Simulation summary

Q: What does a thermal average over PBEsol's bands (fitted to HSE06's) give for AlGa₃P₄ (I-42m, No. 121)?
A: The conduction-band conductivity mass m*σ based on HSE06 band energies is 0.400 m0.

Task: estimate the a thermal average over PBEsol's bands (fitted to HSE06's, with spin-orbit coupling) result for ZnCdTe₂ (I-42d, No. 122) (carriers: electrons).
Answer: conduction-band conductivity mass m*σ based on HSE06 band energies 0.111 m0

Task: estimate the a thermal average over PBEsol's bands (fitted to HSE06's) result for Al₄C₂SeS (I-4, No. 82).
Answer: conduction-band conductivity mass m*σ based on HSE06 band energies 0.319 m0